Calculated properties

- CdZn4S5(11-20) (R3m, #160): r²SCAN surface energy σ 0.5 J m-2
- TaVO5(100) (P4/n, #85), 6.8 Å thick film: PBEsol surface energy σ 0.6 J m-2
- Mn2AuN(11-20) (R-3m, #166), 7.2 Å thick film: PET-OMat-S (machine-learned potential) surface energy σ 1.4 J m-2
- GaBr2(100) (Pnna, #52), Ga termination above a half-occupied layer of Br and 2 Br: r2SCAN+rVV10 surface energy σ 0.2 J m-2
- Ta2Pt3S8(100) (Pbam, #55): r2SCAN+rVV10 surface energy σ 0.4 J m-2
- Sb2F7 (P21/m), (010) surface, ending in F over Sb: r2SCAN+rVV10 surface energy σ 0.3 J m-2
- Co3Al4(01-12) (R-3m, #166): r²SCAN surface energy σ 2.1 J m-2
- SnTe5(11-1) (P2/m, #10): r2SCAN+rVV10 surface energy σ 0.3 J m-2
- NbIr (Pmma), (011) surface: r²SCAN surface energy σ 2.5 J m-2
- Ti2Ge(001) (I4/mmm, #139), 14.3 Å thick film: HISS (remark: doubtful: it includes the strain energy of another functional's geometry) surface energy σ 1.7 J m-2
- ZrAs(111) (Cmcm, #63): r²SCAN surface energy σ 0.8 J m-2
- Sc3AsP2(10-10) (P-3m1, #164), Sc (out of ScP) termination above P (out of ScP) and ScAs: r²SCAN surface energy σ 1.7 J m-2